formula; symmetry; theory; result
BaSi6ON8; Pnnm, No. 58; r2SCAN meta-GGA; "unit cell volume 382.7 Å³; number of formula units Z 2"
Sr3CaCu2Sb2; P-4m2; GGA-PBEsol; "unit cell volume 222.7 Å³; number of formula units Z 1; volume per atom 27.83 Å³"
dysprosium chromium oxide Dy3CrO6; R-3, No. 148; r2SCAN meta-GGA; "unit cell volume (hexagonal axes) 802.2 Å³; number of formula units Z 6"
lithium magnesium thorium telluride Li2MgThTe4; P2/m, No. 10; PET-OMat-S (machine-learned potential); "unit cell volume 230.7 Å³; number of formula units Z 1; volume per atom 28.83 Å³"
SO3; Cc, No. 9; r2SCAN+rVV10; unit cell volume (16 atoms) 202.9 Å³
Si2GeC; P-4m2, No. 115; DFT-LDA; "unit cell volume 58.91 Å³; number of formula units Z 1"
magnesium molybdenum oxide Mg2MoO5; Cmcm, No. 63; WC; unit cell volume (32 atoms) 388.6 Å³
orthorhombic PtSi; -; PET-OMAD-S (machine-learned potential); "unit cell volume 119.0 Å³; number of formula units Z 4"
intermetallic CoPd7; Fm-3m, No. 225; r2SCAN meta-GGA; "unit cell volume 468.5 Å³; number of atoms in the cell 32; volume per atom 14.64 Å³"
NbRu5Al4; P4/mmm; HSE06 hybrid DFT; "unit cell volume 137.0 Å³; number of formula units Z 1; volume per atom 13.70 Å³"
lanthanum hafnium nitride LaHf6N9; P-31m, No. 162; GGA-PBEsol; "unit cell volume (16 atoms) 229.1 Å³; volume per atom 14.32 Å³"
intermetallic CuBe2; Fd-3m, No. 227; GGA-PBE; "unit cell volume 215.8 Å³; number of atoms in the cell 24"
HfTi5C4; C2/m; r2SCAN meta-GGA; "unit cell volume 253.6 Å³; number of formula units Z 2; volume per atom 12.68 Å³"
Sn3SiGe4; P-43m; DFT-LDA; "unit cell volume 203.1 Å³; number of formula units Z 1"
C9H6FNO3Se; P-1, No. 2; rVV10; "unit cell volume 451.9 Å³; number of formula units Z 2"
beryllium tantalum oxide BeTa2O4; P63/mmc, No. 194; HSE06 hybrid DFT; "unit cell volume 289.5 Å³; number of formula units Z 4"